compound & symmetry & method & result \\
\hline
BiNiTaO6 & P42nm & r²SCAN+U shifted to the HSE06 gap & ordinary refractive index at 589 nm 2.40; n (E ∥ c, λ = 589 nm) 2.57 \\
Ca$_2$LaAgF$_8$ & I4/mmm & r²SCAN shifted to the HSE06 gap & ordinary refractive index at 589 nm 1.54; n (E ∥ c, λ = 589 nm) 1.55 \\
YAg(SeO$_4$)$_2$ & R-3 & r²SCAN shifted to the HSE06 gap & ordinary refractive index at 589 nm 1.80; n (E ∥ c, λ = 589 nm) 1.83 \\
C$_{24}$H$_{32}$Cl$_2$N$_8$O$_2$Pt & P-1 & r²SCAN+rVV10 shifted to the HSE06 gap & principal refractive index at 589 nm (39° from b) 1.69; principal index of refraction at λ = 589 nm with vibration direction 46° from c 1.83; 589 nm refractive index along an indicatrix axis inclined at 44° to a 2.03 \\